Calculated properties

Calculations on Pd<sub>2</sub>SbAs [#187] with PBEsol yield a unit cell volume of 74.68 Å³ and a number of formula units Z of 1. Calculations on TaNbCN [#164] with rSCAN yield a unit cell volume (Z = 2) of 90.21 Å³. Calculations on CdNiCo<sub>3</sub>O<sub>8</sub> [#166] with r2SCAN+U yield a volume of the conventional unit cell (hexagonal axes) of 458.6 Å³, a number of atoms in the cell of 39 and a volume per atom of 11.76 Å³. Calculations on RbInSe [#63] with MACE-MPA-0 (machine-learned potential) yield a volume of the conventional unit cell of 397.7 Å³, a number of atoms in the cell of 12 and a volume per atom of 33.14 Å³. Calculations on palladium(II) selenide (PdSe) [#84] with r2SCAN+rVV10 yield a volume of the conventional unit cell of 316.5 Å³ and a number of atoms in the cell of 16. Calculations on ordered Cd<sub>0.6</sub>Zn<sub>0.4</sub>Se<sub>0.4</sub>Te<sub>0.6</sub> [#44] with r²SCAN yield a unit cell volume of 596.6 Å³ and a number of atoms in the cell of 20. Calculations on orthorhombic barium tin fluoride BaSnF4 [Amm2, no. 38] with SG4 yield a unit cell volume of 225.1 Å³ and a number of atoms in the cell of 12. With r²SCAN, we obtain for Fe3NS2 [C2] a unit cell volume of 371.8 Å³ and a number of formula units Z of 4.